First-principles data

crystal & space group & system & functional & remark & result \\
\hline
VCoP & Pnma, No. 62 & - & r2SCAN & - & ΔE_f -0.8 eV/atom \\
Cu2CdGeSe2Te2 & C2, No. 5 & - & r2SCAN & doubtful: it includes the strain energy of another functional's geometry & ΔE_f -0.3 eV/atom \\
Hf3Au/a-HfSiO4 gate stack & - & - & r2SCAN with HSE06 band edges & a learned potential made the glass; doubtful & barrier height Φ_Bp 4.80 eV \\
Ti4InAs3 & P63/mmc, No. 194 & +3% biaxial strain in the (11-20) plane & HSE06 & - & density of states N(E) averaged over approximately E_F ± 0.4 eV 0.456 states/eV per atom \\
defect chalcopyrite CoGa2S4 & - & spins parallel & PBEsol+SOC & - & maximum spin magnetic moment on a single atom 2.120 Bohr magnetons; maximum absolute local orbital moment 0.144 Bohr magnetons \\
Mn8Ge2B3 & Pmmn, No. 59 & - & r2SCAN & - & electric field gradient V_zz at Ge 10.6 ×10²¹ V/m²; germanium electric field gradient (EFG) asymmetry parameter 0.26; Ge quadrupolar coupling magnitude 50.3 MHz; highest Ge NQR frequency 8.34 MHz \\
CsBePaS4 & P21/m, No. 11 & - & r2SCAN+rVV10 shifted to the HSE06 gap & - & calculated E_onset − E_g 0.01 eV; E_onset (direct absorption, α = 10/μm) 2.51 eV; direct optical absorption coefficient α at λ = 589 nm 3.1 per μm; ideal solar cell efficiency for a 0.5 μm thick absorber with direct absorption only 21.4 % \\
SrAg2CuF6 & P21/c, No. 14 & - & r2SCAN & - & elastic constant C44 14.5 GPa; elastic constant C55 14.2 GPa; elastic constant C66 26.0 GPa; elastic constant C15 -3.5 GPa; elastic constant C25 5.9 GPa; elastic constant C35 -1.9 GPa \\